alluaudite-like NaCo₃(HAsO₄)₂(AsO₄) was studied in r2SCAN+U, where its second-order elastic constant C11 equals 168 GPa, its second-order elastic constant C12 equals 64.8 GPa, its second-order elastic constant C13 equals 74.4 GPa, its second-order elastic constant C22 equals 170 GPa, its second-order elastic constant C23 equals 81.3 GPa and its second-order elastic constant C33 equals 180 GPa.
Within r2SCAN, Sc₂Co₃Ru in No. 166 is found to have an on-site magnetic moment m_Sc of -0.37 μ_B, an on-site magnetic moment m_Co of 1.71 μ_B and an on-site magnetic moment m_Ru of 0.90 μ_B.
a tetragonal Bi₂OS₂(001)/cubic Si(100) junction was studied in r2SCAN+rVV10 with HSE06 band edges, where its valence band offset (Bi₂OS₂ relative to Si) equals -0.848 eV and its conduction band offset (Bi₂OS₂ relative to Si) equals -1.02 eV.
Be₄SO₃ in No. 215 was studied in AM05, where its incompressibility equals 164 GPa.